Computed values

At the r2SCAN with HSE06 band edges level, Cl on O's site in InVO4 (space group Cmcm) (site 8f at 0 0.25 0.05) (remark: further charges may be stable) shows a spectral width of the emission at T = 300 K (h⁺ capture, initial q = 0) of 0.65 eV.
According to r2SCAN+rVV10 with HSE06 band edges, a Si-on-B substitution in K₃BAs₂ (space group C2/c, no. 15) has a spectral width of the emission at T = 300 K (h⁺ capture, initial q = -1) of 0.41 eV.